{"formula": "monoclinic TlPtF₆", "sg": "C2/m, No. 12", "xc": "rVV10", "remark": "doubtful: it relaxed to a cell whose proportions differ from the given one's by over 8%", "volume of the conventional unit cell (16 atoms) [Å³]": 225.8}
{"formula": "Bi-I", "xc": "PET-MAD-S 1.6 (machine-learned potential)", "unit-cell volume (hexagonal axes, 6 atoms) [Å³]": 220.8}
{"formula": "tetragonal Al₂InLa₅", "sg": "I4/mcm, No. 140", "xc": "r2SCAN meta-GGA", "conventional cell volume (Z = 4) [Å³]": 1028}
{"formula": "orthorhombic PtHfSi₂", "sg": "Pmc2₁, No. 26", "xc": "GGA-PBE", "volume of the conventional unit cell [Å³]": 133.4, "number of atoms in the cell": 8, "volume per atom [Å³]": 16.68}
{"formula": "orthorhombic Al₃Ni₂TaTiSi", "sg": "Pmm2, No. 25", "xc": "r2SCAN meta-GGA", "volume of the unit cell (Z = 1) [Å³]": 112.5}
{"formula": "hexagonal InNaSe₂", "sg": "P-6m2, No. 187", "xc": "DFT-LDA", "conventional cell volume [Å³]": 97.70, "number of atoms in the cell": 4}
{"formula": "hexagonal CoTaGe", "sg": "P6₃mc, No. 186", "xc": "r2SCAN meta-GGA", "cell volume (6 atoms) [Å³]": 86.16}
{"formula": "hexagonal Al", "sg": "P6/mmm, No. 191", "xc": "HSE06 hybrid DFT", "conventional cell volume (3 atoms) [Å³]": 50.91}
{"formula": "tetrataenite (FeNi)", "xc": "PET-OMat-S (machine-learned potential)", "unit-cell volume (Z = 1) [Å³]": 22.39}
{"formula": "Na2MgCdP2", "sg": "Ibam", "xc": "r²SCAN+rVV10", "unit cell volume (24 atoms) [Å³]": 511.4}
{"formula": "tetragonal NaCsSe", "sg": "P4/nmm, No. 129", "xc": "r2SCAN meta-GGA", "volume of the unit cell [Å³]": 202.3, "number of atoms in the cell": 6}
{"formula": "orthorhombic AlGa₃SbP₂N", "sg": "Pmm2, No. 25", "xc": "MACE-MPA-0 (machine-learned potential)", "cell volume V [Å³]": 155.6, "number of atoms in the cell": 8, "volume per atom [Å³]": 19.45}
{"formula": "CuAu-ordered CuInS₂", "xc": "GGA-PBEsol", "volume of the conventional unit cell [Å³]": 83.05, "number of atoms in the cell": 4}
{"formula": "cubic TiYO₃", "sg": "Pm-3m, No. 221", "xc": "GGA-PBE", "cell volume (5 atoms) [Å³]": 58.73}
{"formula": "cubic Ru₂TaZr", "sg": "Fm-3m, No. 225", "xc": "r2SCAN meta-GGA", "unit cell volume (16 atoms) [Å³]": 263.5}
{"formula": "monoclinic Ga₂Al₂PAs₃", "sg": "Pm, No. 6", "xc": "DFT-LDA", "unit cell volume [Å³]": 174.1, "number of formula units Z": 1}
{"formula": "tetragonal ordered PbTe₀.₅S₀.₅", "sg": "P4/mmm, No. 123", "xc": "r2SCAN meta-GGA", "volume of the conventional unit cell (4 atoms) [Å³]": 124.5}
{"formula": "Ti4IrCu", "sg": "P4/mmm", "xc": "GGA-PBEsol", "cell volume [Å³]": 89.92, "number of formula units Z": 1}
{"formula": "monoclinic Bi₂Sb₂P₃Cl₃", "sg": "Cm, No. 8", "xc": "GGA-PBEsol", "unit cell volume [Å³]": 569.4, "number of atoms in the cell": 20, "volume per atom [Å³]": 28.47}
{"formula": "beta-Li₃N", "xc": "r2SCAN meta-GGA", "cell volume [Å³]": 67.36, "number of atoms in the cell": 8}
{"formula": "β-tin Si", "xc": "DFT-LDA", "volume of the unit cell [Å³]": 59.24, "number of atoms in the cell": 4}
{"formula": "hexagonal Lu₂AsTe", "sg": "P6₃/mmc, No. 194", "xc": "r2SCAN meta-GGA", "conventional cell volume (Z = 2) [Å³]": 200.2}
{"formula": "monoclinic Hg₂SrBaO₄", "sg": "P2/m, No. 10", "xc": "HSEsol", "cell volume V [Å³]": 170.6, "number of formula units Z": 1, "volume per atom [Å³]": 21.32}
{"formula": "orthorhombic Rh₃RuHf₄", "sg": "Amm2, No. 38", "xc": "r²SCAN+D3(BJ)", "unit-cell volume (Z = 2) [Å³]": 275.4}